Computed values

| Crystal | Symmetry | System | lab value | Method | Result |
|---|---|---|---|---|---|
| Ru-Pt compound RuPt5 | No. 123 | - | - | r²SCAN | elastic stiffness C11 436 GPa; elastic stiffness C12 190 GPa; elastic stiffness C13 228 GPa; elastic stiffness C33 381 GPa; elastic stiffness C44 82.9 GPa; elastic stiffness C66 83.3 GPa |
| gold(III) oxide | No. 43 | - | density 10.61 g/cm³ | r2SCANh | theoretical lowest direct bandgap 2.51 eV; theoretical density 11.19 g/cm³ |
| LaFe2Zn2C (lanthanum iron zinc carbide) | No. 123 | - | - | GGA-PBEsol | volume per atom 13.8 Å³ per atom |
| ordered Hf0.8Ti0.2S1.2Se0.8 | No. 156 | +1% uniaxial strain parallel to [1-100] | - | CAM-B3LYP | theoretical Eg^dir 3.429 eV |